Compound & Space group & Method & Result & experiment \\
\hline
V$_2$O$_5$ (vanadium pentoxide) & P4/n & r2SCAN+rVV10 & energy of formation -2.52 eV per atom & V2O5 (Pmmn): formation enthalpy = -1552 kJ/mol (298 K) \\
STeV & R$\bar{3}$m & hybrid DFT (HSE06) & theoretical band gap 0.00 eV & - \\
C6H4N2Se & P21/c & HSE06+D3(BJ) & lowest optical phonon at the zone centre (negative if imaginary) 32.29 cm⁻¹ & - \\
Mg$_2$NSb & R$\bar{3}$m & DFT (LDA) & energy of formation -0.85 eV per atom & - \\
Cs$_5$F$_2$O$_4$Ru & Amm2 & r2SCAN+rVV10 & nearest neighbours (Ru–O) 1.83 Å; nearest neighbours (Cs–F) 2.90 Å; nearest neighbours (Cs–O) 2.92 Å & - \\
C$_2$InZr$_4$ & Cmcm & DFT (r2SCAN) & plasma energy in r2SCAN 3.36 eV; resistivity at 300 K of a square wire 8 nm wide in r2SCAN 35.1 μΩ cm; phonon-limited resistivity at 77 K by Ziman's formula in r2SCAN 4.85 μΩ cm; Drude lifetime of the electrons at 300 K in r2SCAN 10.8 fs; rise of the phonon-limited resistivity with temperature at 300 K in r2SCAN 0.404 % per K; ratio of the highest to the lowest resistivity by direction in r2SCAN 2.22 & - \\
In$_2$La$_4$Mg & R$\bar{3}$m & DFT (r2SCAN) & net moment 0.00 μB per atom & - \\
Ba2Pt9Al16 & Immm & DFT (r2SCAN) & electrons per atom (filled shells, Ba 5p) 5.9; band centre from the Fermi level (filled shells, Ba 5p) -13.07 eV; electrons per atom (filled shells, Pt 5d) 9.0; band centre from the Fermi level (filled shells, Pt 5d) -4.23 eV; electrons per atom (filled shells, Al 3p) 2.2; band centre from the Fermi level (filled shells, Al 3p) -3.94 eV & - \\